{"compound": "SrRuIrAs2", "space_group": "No. 119", "method": "r²SCAN+SOC", "unit-cell volume (10 atoms) [Å³]": 201.6}
{"compound": "wurtzite indium antimonide", "method": "TPSS", "unit-cell volume (Z = 2) [Å³]": 143.8, "volume per atom [Å³]": 35.96}